| crystal | symmetry | theory | remark | result |
|---|---|---|---|---|
| ordered Hf$_{0.5}$Zr$_{0.5}$O$_2$ | Pm, #6 | WC | - | unit cell volume 67.10 Å³; number of atoms in the cell 6 |
| pilsenite (Bi$_4$Te$_3$) | R-3m, #166 | r2SCAN+rVV10 | - | unit cell volume (hexagonal axes) 727.4 Å³; number of formula units Z 3; volume per atom 34.64 Å³ |
| Pt2FeAl | Pmmm | r2SCAN meta-GGA | - | unit cell volume 56.48 Å³; number of atoms in the cell 4 |
| PdSn | Pnma, #62 | r2SCAN meta-GGA | - | unit cell volume 155.6 Å³; number of atoms in the cell 8 |
| ZrNbAl | I4/mmm | r2SCAN meta-GGA | - | unit cell volume (12 atoms) 233.3 Å³ |
| Li$_2$BiO$_2$(OH) | P2$_1$/m, #11 | r2SCAN+D4 | - | unit cell volume 163.0 Å³; number of atoms in the cell 14 |
| ordered TaPdAl$_{0.5}$In$_{0.5}$ | P-4m2, #115 | SevenNet-l3i5 (machine-learned potential) | - | unit cell volume 115.4 Å³; number of atoms in the cell 6 |
| C7H6Cl2O3S | P-1 | r2SCAN+rVV10 | - | unit cell volume (Z = 2) 452.6 Å³ |
| PtZn$_3$ | P6$_3$/mmc, #194 | DFT (PBEsol) | - | unit cell volume 110.4 Å³; number of formula units Z 2 |
| NaBaAgSnSe$_4$ | I-4, #82 | r2SCAN meta-GGA | - | unit cell volume (16 atoms) 467.6 Å³ |
| TlSc$_4$Se$_3$ | P6$_3$/mmc, #194 | DFT (PBEsol) | - | unit cell volume (Z = 2) 333.3 Å³ |
| CeHfO$_4$ | Fd-3m, #227 | r2SCAN meta-GGA | - | unit cell volume 1157 Å³; number of atoms in the cell 96 |
| Li2CaThSe4 | Pm | r2SCAN meta-GGA | - | unit cell volume (8 atoms) 216.0 Å³ |
| B$_2$NP | Pmc2$_1$, #26 | WC | - | unit cell volume 68.76 Å³; number of formula units Z 2; volume per atom 8.595 Å³ |
| langbeinite-type Tl$_2$Mg$_2$Mo$_3$O$_{12}$ | - | r2SCAN meta-GGA | - | unit cell volume (Z = 4) 1247 Å³ |
| DySeF | Pnma, #62 | HSE06+D3 | - | unit cell volume 248.9 Å³; number of atoms in the cell 12 |
| D022 NbAl3 | I4/mmm | r2SCAN meta-GGA | - | unit cell volume (Z = 2) 125.7 Å³ |
| Ge$_3$SSe$_2$ | P-3m1, #164 | MACE-MPA-0 (machine-learned potential) | - | unit cell volume 131.1 Å³; number of formula units Z 1 |
| K2PtSb2 | Cmcm | DFT (PBEsol) | - | unit cell volume (Z = 4) 637.0 Å³; volume per atom 31.85 Å³ |
| Zn$_2$NbOCl$_6$ | C2/m, #12 | r2SCAN+rVV10 | - | unit cell volume (40 atoms) 890.8 Å³ |
| PtAg | P-6m2, #187 | SevenNet-0 (machine-learned potential) | - | unit cell volume (2 atoms) 33.10 Å³ |
| ordered Al$_2$CS$_{0.5}$Se$_{0.5}$ | I-4, #82 | HSE06 hybrid DFT | - | unit cell volume 252.1 Å³; number of atoms in the cell 16 |
| Fe$_2$As$_3$ | R-3c, #167 | r2SCAN meta-GGA | - | unit cell volume (hexagonal axes, 30 atoms) 477.0 Å³ |
| PdZn$_3$N | Pm-3m, #221 | HSE12s+SOC | - | unit cell volume (Z = 1) 67.93 Å³ |
| VPd$_2$Pt | P4/mmm, #123 | MACE-MPA-0 (machine-learned potential) | - | unit cell volume 59.92 Å³; number of atoms in the cell 4 |
| CeRuFe | Imma, #74 | DFT (PBEsol) | - | unit cell volume (12 atoms) 193.2 Å³; volume per atom 16.10 Å³ |
| Cs$_2$GeF$_6$ | Fm-3m, #225 | DFT (PBE) | - | unit cell volume (36 atoms) 774.8 Å³ |
| ScPdIn$_5$ | P4/mmm, #123 | BEEF-vdW | - | unit cell volume 165.8 Å³; number of atoms in the cell 7 |
| Zn$_2$S$_3$ | Pmn2$_1$, #31 | r2SCAN+rVV10 | - | unit cell volume 804.4 Å³; number of atoms in the cell 40 |
| Te-I | - | PET-OMAD-S+D3(BJ) (machine-learned potential) | doubtful | unit cell volume 89.09 Å³; number of atoms in the cell 3 |
| Ta$_2$VC$_3$ | Immm, #71 | MACE-MPA-0 (machine-learned potential) | - | unit cell volume (12 atoms) 126.8 Å³ |
| C$_9$H$_6$FNO$_3$Se | P-1, #2 | r2SCAN+D3(BJ) | - | unit cell volume 449.6 Å³; number of formula units Z 2; volume per atom 10.71 Å³ |